DFT results

compound; symmetry; method; result
LaTeI; P4/nmm; MS1; "conventional cell volume (Z = 2) 209.7 Å³; volume per atom 34.95 Å³"
Fe3V2O10; P-1; r²SCAN+U; "volume of the unit cell 181.2 Å³; number of atoms in the cell 15; volume per atom 12.08 Å³"
CaB4O7; C2; r2SCAN; conventional cell volume (24 atoms) 194.9 Å³
CoTi2S4; C2/m; r2SCAN; volume of the conventional unit cell (Z = 2) 228.3 Å³